Simulation summary

LDA run on CuBeSe2 (space group I-42d) finished: calculated bandgap = 0.00 eV
r2SCAN+rVV10 run on N3H13S2O8 (space group C2/c) finished: calculated bandgap = 6.15 eV